Simulation summary

compound & space group & case & method & remark & result \\
\hline
Li3LaAs2 & P-3m1 & at 300 K & r2SCAN meta-GGA & - & frequency below which heat is carried (50%) 57 cm-1; frequency below which heat is carried (90%) 128 cm-1 \\
WO3 glass & - & interstitial Cl & HSE06 hybrid DFT & this method missed its lab check; a learned potential made the glass; only 2 of 6 sites gave a value & standard deviation over sites of the vertical level above valence band (charge 0 to +1) 0.04 eV \\